Calculated properties

- SnFeMg$_{14}$ (P-6m2, No. 187): r²SCAN electrons outside the atoms per formula unit 1.48
- Sc$_8$C$_4$O (R-3m, No. 166): r²SCAN electrons outside the atoms per formula unit 1.89
- Ca3WN3 (P63/m): r²SCAN electrons outside the atoms per formula unit 0.10
- NbSc$_2$C$_2$ (R-3m, No. 166): r²SCAN electrons outside the atoms per formula unit 0.13